Computed values

## lead formate (C$_{2}$H$_{2}$O$_{4}$Pb) (space group P2$_{1}$2$_{1}$2$_{1}$)
r2SCAN and r2SCAN+rVV10 results
index of refraction for a-polarized light: 1.869
index of refraction for b-polarized light: 1.805
n (E ∥ c): 1.836